Simulation summary

Formula & Space group & Theory & Resistivity times mean free path along worst axis [×10⁻¹⁶ Ω m²] \\
\hline
Y$_2$As & Pnma & r²SCAN+rVV10 & 32.7 \\